We ran HSE06 hybrid DFT on Mo3Ru in Pm-3n, no. 223 and found that its density of states within about 0.2 eV of the Fermi energy is 0.874 states/eV per atom.
When a freestanding sheet of Ta2NiS4 in P-3m1, no. 164 (1-layer-thick film) is calculated with r2SCAN+rVV10 (remark: doubtful: differences from other cells or methods may come from unequal k-meshes, smearings or other settings), the magnetization M is 0.18 μB/atom.